Computed values

At the HSE06 level, Si migration by the vacancy mechanism in ZnO (wurtzite, on Zn's site, paired with a vacancy of Zn, charge 0) (remark: this method missed its lab check) shows an activation energy for migration in the (0 0 1) plane of 2.61 eV.
At the optB88-vdW level, the nickel germanide Ni<sub>7</sub>Ge (space group Fm-3m) (under biaxial strain of +3.6% in the (001) plane, other dimensions fixed) shows a total magnetic moment per atom of 0.3 Bohr magnetons per atom.
According to r2SCAN, the tantalum niobium vanadium nitride Ta<sub>2</sub>Nb<sub>2</sub>VN<sub>5</sub> (space group P-6m2) has a D(E) averaged from about 0.4 eV below to about 0.4 eV above E<sub>F</sub> of 0.109 states/eV per atom.
According to r2SCAN, La<sub>5</sub>MgAl<sub>3</sub> intermetallic (space group P6<sub>3</sub>/mcm) has an optical reflectivity R at 450 nm of 63 %, an optical reflectivity R at 550 nm of 62 %, an optical reflectivity R at 633 nm of 61 % and an optical reflectivity R at 650 nm of 61 %.
At the r2SCAN+U level, the barium nickel ruthenium oxide Ba<sub>3</sub>NiRu<sub>2</sub>O<sub>9</sub> (space group P-3m1) shows a d<sub>NN</sub>(Ru–O) of 1.92 Å, a d<sub>NN</sub>(Ni–O) of 2.09 Å and a d<sub>NN</sub>(Ba–O) of 2.83 Å.
According to r2SCAN, the tungsten molybdenum nitride WMoN<sub>2</sub> (space group P-6m2) has a formation energy of -0.3 eV per atom.
At the WC level, LaCuGe (space group P-6m2) shows a D(E) averaged from about 0.2 eV below to about 0.2 eV above E<sub>F</sub> of 0.688 states/eV per atom and an average Fermi velocity of 2.539 10⁵ m/s.
At the r2SCAN level, Y<sub>5</sub>RuAg<sub>4</sub> intermetallic (space group P4/mmm) shows an optical reflectivity R at 450 nm of 36 %, an optical reflectivity R at 550 nm of 47 %, an optical reflectivity R at 633 nm of 51 % and an optical reflectivity R at 650 nm of 51 %.